Calculated properties

Crystal, Symmetry, Method, States at the Fermi level [per eV per atom]
Al1 Ga1 Hf2, No. 38, r2SCAN meta-GGA, 0.51
Ba1 Pd1 Sb2, No. 63, r2SCAN+rVV10, 0.29
Co1 Mn1 Si2 Zr1, No. 119, r2SCAN meta-GGA, 0.34
Cu4 Pt3 Ti4, No. 71, r2SCAN meta-GGA, 0.55
Al11 Ni1 Ti4, No. 99, r2SCAN meta-GGA, 0.32
Cu2 O5 Pt1, No. 15, r2SCAN+U, 0.13
SrCu4SbP2, P4/mmm, r2SCAN meta-GGA, 0.31
Ca1 Ir1 Y1, No. 216, r2SCAN meta-GGA, 0.093
Sb4 W5, No. 87, r2SCAN meta-GGA, 0.52
C1 N1 Nb4, No. 12, r2SCAN meta-GGA, 0.44
Pt1 Si3 Y1, No. 10, r2SCAN meta-GGA, 0.20
Sr5Al5Si, P-6m2, r2SCAN meta-GGA, 0.36